Computed values

RbLaS2 (R-3m) by PET-OMAD-S (machine-learned potential) -> minimum optical phonon frequency ω$_{min}$ at the Γ point (imaginary modes negative) 68.92 cm-1, mean κ$_{lat}$ (T = 300 K) 2.021 W/(m K), κ$_{L}$ perpendicular to c at 300 K 2.170 W/(m K), lattice thermal conductivity in the c direction at 300 K 1.722 W/(m K), average lattice thermal conductivity of the isotopically pure crystal at 300 K 2.026 W/(m K)
wurtzite cadmium selenide (P6$_{3}$mc), at 4 GPa by DFT (PBEsol) -> minimum optical phonon frequency ω$_{min}$ at the Γ point (imaginary modes negative) 22.61 cm-1
AuAsCO (P2$_{1}$/m), on the lattice of AgAsCO by r²SCAN+D3(BJ) -> minimum optical phonon frequency ω$_{min}$ at the Γ point (imaginary modes negative) 36.18 cm-1
MnBeTe$_{2}$ (I$\bar{4}$2d) by MACE-MPA-0 (machine-learned potential) (remark: not the ground state) -> minimum optical phonon frequency ω$_{min}$ at the Γ point (imaginary modes negative) 61.31 cm-1
Sn$_{2}$MgPb$_{2}$S$_{5}$ (R$\bar{3}$m), on the lattice of Pb2CdSn2S5 by DFT (r2SCAN) -> minimum optical phonon frequency ω$_{min}$ at the Γ point (imaginary modes negative) -32.93 cm-1
Zn2SnSe4 (I-4) by DFT (PBEsol) -> minimum optical phonon frequency ω$_{min}$ at the Γ point (imaginary modes negative) 67.95 cm-1
Ag2HgGeTe4 (I-4), +1.5% biaxial strain in the (001) plane by DFT (r2SCAN) -> minimum optical phonon frequency ω$_{min}$ at the Γ point (imaginary modes negative) 19.75 cm-1
ZrGeO4 (Cmmm) by DFT (PBEsol) -> minimum optical phonon frequency ω$_{min}$ at the Γ point (imaginary modes negative) 122.6 cm-1, one-third of the trace of the high-frequency dielectric tensor 4.937, directionally averaged long-wavelength refractive index 2.222
Fr2CsCuF6 (Fm-3m) by hybrid DFT (HSE06) -> minimum optical phonon frequency ω$_{min}$ at the Γ point (imaginary modes negative) 14.83 cm-1
TeAsCl (P6$_{3}$mc), +2.4% uniaxial strain along [1-100] by rVV10 -> minimum optical phonon frequency ω$_{min}$ at the Γ point (imaginary modes negative) 26.97 cm-1
ReRh2 (Cmcm) by SevenNet-0 (machine-learned potential) -> minimum optical phonon frequency ω$_{min}$ at the Γ point (imaginary modes negative) 34.26 cm-1
PbSi$_{3}$CGe$_{3}$ (Pmm2) by GFN1-xTB (tight binding) -> minimum optical phonon frequency ω$_{min}$ at the Γ point (imaginary modes negative) 53.96 cm-1
Cs4SiCN4 (C2/m) by DFT (PBEsol) -> minimum optical phonon frequency ω$_{min}$ at the Γ point (imaginary modes negative) 34.74 cm-1
ZnCdO$_{2}$ (C222) by DFT (r2SCAN) -> minimum optical phonon frequency ω$_{min}$ at the Γ point (imaginary modes negative) 73.11 cm-1
Ag$_{2}$CaS$_{2}$ (P$\bar{3}$m1) by DFT-LDA -> minimum optical phonon frequency ω$_{min}$ at the Γ point (imaginary modes negative) 80.85 cm-1
AgMnAlTe3 (Cm) by PET-OMat-S+D3(BJ) (machine-learned potential) (remark: not the ground state) -> minimum optical phonon frequency ω$_{min}$ at the Γ point (imaginary modes negative) 29.12 cm-1
2H-BaNiO3 (P63/mmc), -1% uniaxial strain along [0001] by hybrid DFT (HSE06) -> minimum optical phonon frequency ω$_{min}$ at the Γ point (imaginary modes negative) 25.73 cm-1
In2Al2AsP3 (P3m1) by PET-MAD-S 1.6+D3(BJ) (machine-learned potential) -> minimum optical phonon frequency ω$_{min}$ at the Γ point (imaginary modes negative) 43.21 cm-1
Zn2SnSiSb4 (I-4) by PET-OMAD-S (machine-learned potential) -> minimum optical phonon frequency ω$_{min}$ at the Γ point (imaginary modes negative) 50.24 cm-1
Zn$_{3}$Ca$_{2}$SSe$_{4}$ (R3m) by SevenNet-0 (machine-learned potential) -> minimum optical phonon frequency ω$_{min}$ at the Γ point (imaginary modes negative) 25.78 cm-1
LaYTa2O8 (P2) by SevenNet-0+D3(BJ) (machine-learned potential) -> minimum optical phonon frequency ω$_{min}$ at the Γ point (imaginary modes negative) 99.10 cm-1
lanthanum niobate (P2/c) by r²SCAN+D3(BJ)-ATM -> minimum optical phonon frequency ω$_{min}$ at the Γ point (imaginary modes negative) 111.0 cm-1, one-third of the trace of the high-frequency dielectric tensor 4.569, directionally averaged long-wavelength refractive index 2.137; vs measured: LaNbO4 (fergusonite, C2/c): refractive index 2.077 (single crystal, least principal value)
Si$_{2}$Ge$_{3}$C (Imm2), +0.75% shear strain between [010] and [100] by GFN1-xTB (tight binding) -> minimum optical phonon frequency ω$_{min}$ at the Γ point (imaginary modes negative) 72.92 cm-1
Cu$_{3}$NiMg$_{2}$ (R$\bar{3}$m) by DFT (PBEsol) -> minimum optical phonon frequency ω$_{min}$ at the Γ point (imaginary modes negative) 104.8 cm-1